Calculated properties

Compound  Space group  Theory  Result
hexagonal ScN  P-6m2  MS-B86bl  unit cell volume 23.96 Å³; number of atoms in the cell 2
monoclinic Y2Si2S7  C2/m  DFT-PBEsol  cell volume V (22 atoms) 521.5 Å³
cubic KNa2Sb  Fm-3m  DFT-PBEsol  volume of the unit cell 450.6 Å³; number of formula units Z 4
monoclinic TeSeO4  P2_1  r2SCAN+rVV10  volume of the unit cell 168.8 Å³; number of atoms in the cell 12